Within r2SCAN, WNbTa4 in P4/mmm, #123 is found to have a λ of 0.78, a relative contribution of the three lowest phonon branches to λ of 29 %, a superconducting transition temperature of 5.3 K, a superconducting critical temperature T_c (anisotropic calculation) of 5.5 K, a T_c^McMillan of 5.6 K and a T_c^AD of 5.8 K.

Within r2SCAN with HSE06 band edges, v_F in ordered Sr2.5Ca0.5AlO4F in Fmm2, #42 is found to have a number of unpaired electrons in the +1 charge state of 0.00, a number of unpaired electrons in the 0 charge state of 1 and a number of unpaired electrons in the -1 charge state of 0.00.

MgK2P2S6 in P21/c, #14 was studied in HSE06, where its computed E_g (direct) equals 4.29 eV and its computed E_gap with SO coupling equals 4.17 eV.

Within HSEsol, Co_Cr (site 2 of 3) in rhombohedral Cr2Se3 (doped with 12.5% cobalt) is found to have a net spin magnetic moment per cell of 21.05 Bohr magnetons and a maximum local spin moment of 3.270 Bohr magnetons.

P213 PdGa(100) on top of R-3 CaMgC2O6(10-14) was studied in r2SCAN+rVV10, where its minimum distance across the interface d_min equals 2.24 Å and its dipole potential step across the interface equals 0.70 eV.

O_i in Ca3P2O8 in R-3m, #166 was studied in r2SCAN with HSE06 band edges (remark: further charges may be stable), where its number of unpaired electrons in the +1 charge state equals 1, its number of unpaired electrons in the 0 charge state equals 0.00 and its number of unpaired electrons in the -2 charge state equals 0.00.

F on Se's site in AgCuHgSiSe4 in I-4 (in the growth that favours it most) was studied in r2SCAN with HSE06 band edges (remark: further charges may be stable), where its E_form at the VBM (q = +1) equals 0.37 eV and its E_form at the VBM (q = -1) equals 1.96 eV.

Al9Au4La11 in Cmmm, #65 was studied in r2SCAN, where its E_f equals -0.56 eV/atom.

Within r2SCAN, Ga4PtRhY2 in Amm2, #38 is found to have a ρλ product along the least favorable axis of 20.0 ×10⁻¹⁶ Ω m².

Cs3As2Cl9 in P-3m1 was studied in HSE06, where its high-frequency dielectric constant equals 3.58, its refraction index equals 1.89, its birefringence δ equals 0.015, its sub-gap reflectivity R equals 0.095 and its electronic dipole polarizability equals 45.6 Å³ per formula unit.

Within r2SCAN, In3Hf in Fmmm, #69 is found to have a volume of 22.1 Å^3/atom.

Within WC, CoRuZrSc in P4mm, #99 ((100) plane strained biaxially by +1.2%) is found to have a near-Fermi-level density of states (DOS, window half-width ≈ 0.2 eV) of 0.440 states/eV per atom and a mean carrier speed at the Fermi energy of 3.288 10⁵ m/s.

Holes in the valence band of sulvanite NbCu3S4 in P-43m, #215 was studied in HSE06 with spin–orbit coupling, where its Seebeck coefficient at 900 K and a carrier concentration of 1e+18 cm⁻³ equals 744 μV K⁻¹, its Seebeck coefficient at 900 K and a carrier concentration of 1e+19 cm⁻³ equals 545 μV K⁻¹, its Seebeck coefficient at 900 K and a carrier concentration of 1e+20 cm⁻³ equals 349 μV K⁻¹ and its Seebeck coefficient at 900 K and a carrier concentration of 1e+21 cm⁻³ equals 162 μV K⁻¹.

Within r2SCAN+rVV10, Cs5Au2OI in Immm is found to have an EFG tensor eigenvalue V_zz for O of -2.39 ×10²¹ V/m², a η of the EFG at O of 0.13, an unsigned quadrupole coupling constant (QCC) of O of 1.48 MHz, a frequency of the uppermost O NQR line of 0.442 MHz, an EFG tensor eigenvalue V_zz for I of 3.66 ×10²¹ V/m² and a η of the EFG at I of 0.15.

Within r2SCAN, Rh2Rb5O6 in C2/c, #15 is found to have a nearest-neighbour Rh–O distance of 1.87 Å and a nearest-neighbour Rb–O distance of 2.73 Å.

A (210) slab of NbTe4 in P4/mcc, #124 (Te termination above Te, a half layer of Te and Te) was studied in r2SCAN+rVV10, where its outward relaxation of surface Te atoms relative to the slab center equals -0.27 Å.